Calculated properties

formula	symmetry	functional	result
gamma-TiCu	P4/nmm, No. 129	GGA-PBE	unit-cell volume 57.79 Å³; number of atoms in the cell 4
Fe2 In1 Y2	Cmmm, No. 65	r²SCAN	unit-cell volume 216.1 Å³; number of atoms in the cell 10
monoclinic Sr2ScSbO6	-	r²SCAN	unit-cell volume 260.6 Å³; number of atoms in the cell 20
CaCoSi2	R-3m	r²SCAN	unit-cell volume (hexagonal axes, 12 atoms) 205.6 Å³
Zr3N	R-3c	GGA-PBEsol	unit-cell volume (hexagonal axes, Z = 6) 424.0 Å³
Ag1 As1 Se3	P2_1/c, No. 14	r2SCAN+rVV10	unit-cell volume 527.0 Å³; number of atoms in the cell 20
In3AlSbP3	Pmm2	PET-OMAD-S (machine-learned potential)	unit-cell volume 209.0 Å³; number of formula units Z 1
Br2 O2 Pb1 Zr1	P4mm, No. 99	PBE+D3(BJ)	unit-cell volume (Z = 1) 122.8 Å³